crystal  space group  case  method  remark  result
Ag2CdGeTe2Se2  C2  v_{Ag}  r²SCAN+rVV10 with HSE06 band edges  -  (0/-) level relative to the valence band maximum 0.05 eV; (0/-) level's depth below the conduction band minimum 0.74 eV
Cs4PoO5  I4  -  r2SCAN meta-GGA  -  mean Cs Bader volume 35.4 Å³; mean Po Bader volume 15.6 Å³; mean O Bader volume 18.0 Å³
Mg2TeS  P3m1  Dy on Mg's site, site 1a at 0 0 0  r²SCAN+rVV10 with HSE06 band edges  further charges may be stable  emission linewidth at 300 K for hole capture by the 0 charge state 0.39 eV
cubic AlAs(110)/cubic Si(110) heterostructure  -  -  r²SCAN+rVV10  -  band offset VBM(AlAs) − VBM(Si) -0.58 eV